First-principles data

r²SCAN gives tetragonal Gd-Y-Ag compound GdY3Ag4 in P4/mmm a net moment of 0.00 μB per formula unit.

r2SCAN+U predicts that tetragonal FeAgGdBaO5 in P4mm has a net moment of 0.00 μB per formula unit.